DFT results

According to r2SCAN meta-GGA, behoite (Be(OH)2) has a heat capacity at constant volume (50 K) of 3.5 J/(mol K), a heat capacity at constant volume (100 K) of 14.0 J/(mol K), a heat capacity at constant volume (200 K) of 36.5 J/(mol K), a heat capacity at constant volume (298 K) of 56.0 J/(mol K), a heat capacity at constant volume (600 K) of 87.5 J/(mol K) and a heat capacity at constant volume (1000 K) of 102.0 J/(mol K). When it is measured, the heat capacity is 62.1 J/(mol K) (298 K).
At the r2SCAN meta-GGA level, AgAu3Sn2 [Cmcm] shows an energy above hull (E_hull) of 51 meV/atom, an atomization energy per atom of 3.34 eV per atom, an electronic DOS g(E_F) of 0.34 per eV per atom, a γ_band of 4.80 mJ/(mol K²), a density of 11.77 g/cm3 and an E_form (SOC) of -0.069 eV per atom.
At the r2SCAN meta-GGA level, LaCoCuAl5 [Imm2] shows an energy above hull (E_hull) of 24 meV/atom, an atomization energy per atom of 4.27 eV per atom, an electronic DOS g(E_F) of 0.37 per eV per atom, a γ_band of 6.88 mJ/(mol K²) and a density of 4.78 g/cm3.
At the r2SCAN+rVV10 level, La3SbN [Cmmm, no. 65] shows an energy above hull (E_hull) of 45 meV/atom, an atomization energy per atom of 5.31 eV per atom, an electronic DOS g(E_F) of 0.60 per eV per atom, a γ_band of 7.10 mJ/(mol K²), a density of 7.03 g/cm3 and an E_form (SOC) of -1.254 eV per atom.
At the r2SCAN meta-GGA level, AuGaCr4S8 [F-43m, no. 216] shows a heat capacity at constant volume (50 K) of 56 J/(mol K), a heat capacity at constant volume (100 K) of 151 J/(mol K), a heat capacity at constant volume (200 K) of 266 J/(mol K), a heat capacity at constant volume (298 K) of 307 J/(mol K), a heat capacity at constant volume (600 K) of 337 J/(mol K) and a heat capacity at constant volume (1000 K) of 344 J/(mol K).
At the r2SCAN+rVV10 level, non-crystalline indium germanium zinc oxide (In0.68Ge0.19Zn0.13O1.53) (remark: a learned potential made the glass) shows a vibrational entropy at 300 K of 2.63 k_B per atom and a vibrational zero-point energy of 63.8 meV/atom.
At the r2SCAN meta-GGA level, Ba2HfZrO6 [Fm-3m, no. 225] shows a vibrational entropy S_vib at T = 50 K of 23 J/(mol K), a vibrational entropy S_vib at T = 100 K of 78 J/(mol K), a vibrational entropy S_vib at T = 200 K of 179 J/(mol K), a vibrational entropy S_vib at T = 298 K of 256 J/(mol K), a vibrational entropy S_vib at T = 600 K of 414 J/(mol K) and a vibrational entropy S_vib at T = 1000 K of 537 J/(mol K).
At the PBEsol+DMFT level, NbIrTiAl [F-43m, no. 216] (remark: not the ground state) shows a Sommerfeld coefficient γ of 31.964 mJ/(mol K²).
At the r2SCAN+U level, A-site-ordered perovskite YCu3Mn4O12 [Im-3] shows an energy above hull (E_hull) of 11 meV/atom, an electronic DOS g(E_F) of 0.17 per eV per atom, a γ_band of 8.0 mJ/(mol K²) and a density of 6.01 g/cm3.
At the PBEsol+DMFT level, the (110) surface of TiIrCoSi [F-43m] (4.2 Å film) (remark: not the ground state) shows a Sommerfeld coefficient γ of 11.092 mJ/(mol K²).
At the r2SCAN, harmonic, at constant volume level, Ti2SiC MAX phase shows a C_V(298 K) from r2SCAN harmonic phonons of 76.8 J/(mol K).
According to PET-OMAD-S (machine-learned potential), rhombohedral BaTiO3 has an entropy at 298.15 K of 108.25 J/(mol K). In experiments on BaTiO3 (P4mm), the standard entropy is 107.9 J/(mol K) (298 K).
At the r2SCAN meta-GGA level, CaCuZn3 [Cmcm, no. 63] shows an energy above hull (E_hull) of 56 meV/atom, an atomization energy per atom of 2.28 eV per atom, an electronic DOS g(E_F) of 0.45 per eV per atom, a γ_band of 5.30 mJ/(mol K²) and a density of 5.56 g/cm3.
At the PBEsol+DMFT level, TiTa2W3 [P4/mmm, no. 123] shows a Sommerfeld coefficient γ of 15.378 mJ/(mol K²).
According to r2SCAN meta-GGA, La7Rh2Te2 [Cm, no. 8] has an energy above hull (E_hull) of 53 meV/atom, an atomization energy per atom of 4.86 eV per atom, an electronic DOS g(E_F) of 0.66 per eV per atom, a γ_band of 17.3 mJ/(mol K²), a density of 6.82 g/cm3 and an E_form (SOC) of -0.958 eV per atom.
At the r2SCAN+rVV10 level, Y2BiAs [R-3m] shows an energy above hull (E_hull) of 30 meV/atom, an atomization energy per atom of 5.03 eV per atom, an electronic DOS g(E_F) of 0.13 per eV per atom, a γ_band of 1.24 mJ/(mol K²), a density of 6.95 g/cm3 and an E_form (SOC) of -1.453 eV per atom.
According to r2SCAN meta-GGA, Fe3Ni6Ge [P21/m] has an energy above hull (E_hull) of 44 meV/atom, an atomization energy per atom of 4.70 eV per atom, an electronic DOS g(E_F) of 0.62 per eV per atom, a γ_band of 14.7 mJ/(mol K²) and a density of 8.75 g/cm3.
According to r2SCAN meta-GGA, Ag14AuGa [Amm2, no. 38] has an energy above hull (E_hull) of 16 meV/atom, an atomization energy per atom of 2.92 eV per atom, an electronic DOS g(E_F) of 0.25 per eV per atom, a γ_band of 9.4 mJ/(mol K²), a density of 10.72 g/cm3 and an E_form (SOC) of -0.013 eV per atom.
According to PBEsol+DMFT, ZrV2N [Cmmm, no. 65] (at 10 GPa) has a Sommerfeld coefficient γ of 10.136 mJ/(mol K²).
At the r2SCAN meta-GGA level, Y6GeAs3S2 [C2/m, no. 12] shows an energy above hull (E_hull) of 16 meV/atom, an atomization energy per atom of 5.47 eV per atom, an electronic DOS g(E_F) of 0.18 per eV per atom, a γ_band of 5.2 mJ/(mol K²) and a density of 5.21 g/cm3.
According to r2SCAN meta-GGA, ordered Mg0.2Zn0.8Ga [C2/m, no. 12] has an energy above hull (E_hull) of 102 meV/atom, an atomization energy per atom of 2.13 eV per atom, an electronic DOS g(E_F) of 0.24 per eV per atom, a γ_band of 1.14 mJ/(mol K²) and a density of 5.91 g/cm3.
At the PBEsol+DMFT level, VPd3 [P63/mmc, no. 194] shows a Sommerfeld coefficient γ of 30.088 mJ/(mol K²).
At the r2SCAN meta-GGA level, PdPt4S8 [R-3m, no. 166] shows an energy above hull (E_hull) of 89 meV/atom, an atomization energy per atom of 4.26 eV per atom, an electronic DOS g(E_F) of 0.13 per eV per atom, a γ_band of 3.9 mJ/(mol K²), a density of 7.43 g/cm3 and an E_form (SOC) of -0.379 eV per atom.
At the PBEsol+DMFT level, PbRuO3 [Pnma, no. 62] (at 4 GPa) shows a Sommerfeld coefficient γ of 21.100 mJ/(mol K²).